Simulation summary

With r2SCAN, of the electrons alone, at long wavelengths, we obtain for La2 O2 Te1 in P-3m1, #164 a birefringence of 0.034 and a refractive index of 2.424.
Calculations on Ra5Nb2O10 (radium niobium oxide) in Cmc2_1, #36 with r2SCANh, of the electrons alone, at long wavelengths yield a birefringence of 0.042 and a refractive index of 1.982.
With HSEsol, of the electrons alone, at long wavelengths, we obtain for As1 P3 Si2 Zn2 in C2, #5 a birefringence of 0.012 and a refractive index of 3.053.
With r2SCAN, of the electrons alone, at long wavelengths, we obtain for Sr2AlSiBO7 in P21 a birefringence of 0.013 and a refractive index of 1.694.
With r2SCAN, of the electrons alone, at long wavelengths, we obtain for Sc2Sn3Te6 in C2/m a birefringence of 0.448 and a refractive index of 4.925.
With r2SCANh, of the electrons alone, at long wavelengths, we obtain for Ca6 Ge1 O8 in Fm-3m, #225 a birefringence of 0.000 and a refractive index of 1.795.
Calculations on Cd1 H4 O4 P2 in C2/c, #15 with r2SCAN, of the electrons alone, at long wavelengths yield a birefringence of 0.046 and a refractive index of 1.652.